[HSE06] Ca3GeN3 (space group R-3): conventional cell volume (hexagonal axes, Z = 6) = 678.3 Å³, volume per atom = 16.15 Å³
[SevenNet-0 (machine-learned potential)] Nb6MoCr intermetallic (space group I4/mmm): conventional cell volume = 276.5 Å³, number of atoms in the cell = 16
[PBE] Ga2Al2NAs3 (space group R3m): unit-cell volume (hexagonal axes) = 494.4 Å³, number of atoms in the cell = 24
[PBEsol] FeIr2 (space group C2/m) (remark: not the ground state): unit cell volume (12 atoms) = 156.3 Å³
[PET-OMat-S (machine-learned potential)] NaBiS2 (space group Pm): unit cell volume = 101.0 Å³, number of atoms in the cell = 4, volume per atom = 25.24 Å³
[GFN1-xTB (tight binding)] lead cadmium telluride (Pb3CdTe4) (space group R-3m): cell volume V (hexagonal axes) = 715.3 Å³, number of formula units Z = 3
[PBEsol] scandium gallium oxide (ScGaO3) (space group R-3): cell volume (hexagonal axes, Z = 12) = 640.7 Å³
[PBE] CoCu intermetallic (space group I4_1/amd): cell volume V = 91.29 Å³, number of atoms in the cell = 8, volume per atom = 11.41 Å³
[rev-vdW-DF2] GeZnO2 (space group Pmma): unit cell volume = 124.3 Å³, number of atoms in the cell = 8
[MACE-MPA-0 (machine-learned potential)] Ga3SbAs2 (space group P3m1): unit cell volume = 154.2 Å³, number of formula units Z = 1
[PBEsol] Ga2B3As3Sb2 (space group Imm2): unit-cell volume = 373.6 Å³, number of formula units Z = 2
[MACE-MPA-0 (machine-learned potential)] MgCdZnO3 (space group Imm2): cell volume = 164.5 Å³, number of atoms in the cell = 12
[SevenNet-0 (machine-learned potential)] W2AlC (space group P63/mmc): unit-cell volume = 107.3 Å³, number of formula units Z = 2, volume per atom = 13.41 Å³
[revPBE] cristobalite-like BPO4: cell volume V (Z = 2) = 135.7 Å³, volume per atom = 11.31 Å³
[PBEsol] zirconium tungsten ruthenium silicide (Zr2WRu3Si3) (space group Amm2): unit-cell volume = 268.6 Å³, number of atoms in the cell = 18, volume per atom = 14.92 Å³
[r2SCAN] vanadium tantalum carbide (VTa2C2) (space group Immm): conventional cell volume = 120.2 Å³, number of formula units Z = 2
[optPBE-vdW] BSiPN4 (space group R3): unit cell volume (hexagonal axes) = 251.2 Å³, number of atoms in the cell = 21
[PBE] lithium tantalum oxide (LiTaO3) (space group Cmcm): unit cell volume (Z = 4) = 288.1 Å³
[r2SCAN] K2BiCl6 (space group P21/c): cell volume V = 552.4 Å³, number of atoms in the cell = 18
[PBE] BaNdCr2O6 (space group Fm-3m): unit cell volume (Z = 4) = 472.0 Å³
[r2SCAN+U] MnSO3F2 (space group P-1): unit cell volume (14 atoms) = 199.5 Å³
[r2SCAN] lanthanum silver aluminum germanide (LaAgAl4Ge2) (space group R-3m): conventional cell volume (hexagonal axes, Z = 3) = 502.1 Å³
[PBEsol] zinc-blende ZnS: cell volume V = 153.2 Å³, number of atoms in the cell = 8
[vdW-DF2] SrCaMgN6C6O6 (space group R3): unit cell volume (hexagonal axes) = 685.5 Å³, number of atoms in the cell = 63
[PET-OMat-S (machine-learned potential)] LaCuPt4 intermetallic (space group Cmmm): unit-cell volume (Z = 2) = 220.0 Å³
[r2SCAN+rVV10] Ta35AgTe5Se5 (space group I4): conventional cell volume (92 atoms) = 1863 Å³, volume per atom = 20.25 Å³
[PBEsol] A15 Mo3Ge (space group Pm-3n): volume of the unit cell = 118.5 Å³, number of formula units Z = 2
[r2SCAN] Ca2Au4GaAl3 intermetallic (space group P-4m2): volume of the unit cell = 201.5 Å³, number of atoms in the cell = 10, volume per atom = 20.15 Å³
[PBE+U] Eu2Co12Si7 (space group P-6): unit-cell volume (Z = 1) = 270.5 Å³
[r2SCAN] barium copper germanide (BaCuGe2) (space group R-3m): unit-cell volume (hexagonal axes, 12 atoms) = 274.8 Å³, volume per atom = 22.90 Å³
[r2SCAN] Mg2ZrIn intermetallic (space group C2/m): unit-cell volume = 171.3 Å³, number of formula units Z = 2
[r2SCAN+rVV10] Mo2P (space group I4/mcm): volume of the unit cell = 166.4 Å³, number of atoms in the cell = 12, volume per atom = 13.87 Å³